DFT results

Task: estimate the r2SCAN result for MnCo2Bi3S6 (C2/m) (remark: another spin order may be lower).
Answer: net magnetic moment 3.81 μB/formula unit

Q: What does r2SCAN give for Cr2MoAsO8 (No. 71)?
A: The magnetic moment is 0.00 μB/formula unit.

Q: What does r2SCAN give for Ba5Sb2O2 (C2/m)?
A: The total magnetic moment per formula unit is 0.00 μB.

Q: What does PBE give for CuSeS8 (No. 5)?
A: The magnetic moment is 0.00 μB per formula unit.

Q: What does r2SCAN give for CoPd4Al5 (No. 123)?
A: The total spin moment is 0.88 μB/formula unit.

Q: What does LDA give for Na2FeRuO6 (No. 148) (remark: another spin order may be lower)?
A: The net magnetic moment is 2.39 μB/formula unit.

Q: What does rVV10 give for Ni2SiO4 (Fd-3m) (remark: in its own antiferromagnetic order)?
A: The net moment per formula unit is 0.00 μB.

Task: estimate the r2SCAN+U result for Mn2VO3(PO4) (No. 8).
Answer: magnetic moment per formula unit 10.00 μB

Q: What does PBEsol give for Mn7Ga2O6 (No. 12) (remark: another spin order may be lower)?
A: The total spin moment is 22.25 μB/formula unit.

Q: What does r2SCAN give for GeAs2Te4 (No. 139)?
A: The magnetic moment per formula unit is 0.00 μB.

Task: estimate the PBE0 result for CaPbLu7Al7O24 (No. 1).
Answer: total magnetic moment per formula unit 0.00 μB

Task: estimate the r2SCAN result for Mg3CuGa3 (No. 44).
Answer: total magnetic moment 0.00 μB per formula unit

Q: What does r2SCAN give for Rh2O3 (No. 11)?
A: The magnetic moment per formula unit is 0.00 μB.

Task: estimate the PBE+U result for Be3CoFe8O16 (No. 115) (remark: another spin order may be lower).
Answer: magnetic moment 36.99 μB per formula unit

Task: estimate the SCAN result for cubic CaVO3 (No. 221) (remark: doubtful; another spin order may be lower).
Answer: magnetic moment per formula unit 0.96 μB

Task: estimate the PBEsol result for V2Hf2S7Se (No. 156) (remark: another spin order may be lower).
Answer: total magnetic moment per formula unit 2.08 μB

Task: estimate the HSE12 result for Pr2Zr2O5S2 (No. 139) (remark: another spin order may be lower).
Answer: net magnetic moment 4.00 μB/formula unit

Q: What does r2SCAN give for Ba2PtH2O2 (No. 139)?
A: The net moment per formula unit is 0.00 μB.

Task: estimate the HSE06 result for Cu2Ga2SeS3 (No. 5).
Answer: magnetic moment 0.00 μB per formula unit

Q: What does r2SCAN+rVV10 give for PdNbS2 (No. 53)?
A: The total spin moment is 0.00 μB/formula unit.

Q: What does r2SCAN+rVV10 give for RuSbS (No. 4)?
A: The total spin moment per formula unit is 0.00 μB.

Task: estimate the r2SCAN+rVV10 result for Rb2SnOSe2 (No. 12).
Answer: net moment per formula unit 0.00 μB

Task: estimate the r2SCAN+rVV10 result for Cs7GeAs7S15 (No. 1).
Answer: total spin moment 0.00 μB/formula unit

Q: What does r2SCAN+U give for lammerite (Cu3(AsO4)2) (P21/c)?
A: The magnetic moment is 0.00 μB per formula unit.

Q: What does HSE06+D3 give for KBiS2 (I41/amd)?
A: The net moment per formula unit is 0.00 μB.

Q: What does r2SCAN give for NbVCu2Ge4 (No. 99)?
A: The total spin moment per formula unit is 0.00 μB.

Task: estimate the r2SCAN+rVV10 result for orthorhombic perovskite CaIrO3.
Answer: total magnetic moment 0.99 μB/formula unit

Task: estimate the r2SCAN+rVV10 result for hexagonal antiperovskite Ba3BiN.
Answer: total spin moment per formula unit 0.00 μB

Q: What does r2SCAN+rVV10 give for KInBr3 (No. 147)?
A: The total magnetic moment is 0.00 μB/formula unit.

Q: What does r2SCAN+U+rVV10 give for Fr2MoOCl5 (I4mm)?
A: The magnetic moment is 0.00 μB per formula unit.

Q: What does r2SCAN give for Cr7Ir (I4/mmm) (remark: doubtful; another spin order may be lower)?
A: The net moment is 3.04 μB/formula unit.

Q: What does r2SCAN give for SrEuCu4O4 (I-4m2)?
A: The total magnetization is 7.0 μB per formula unit.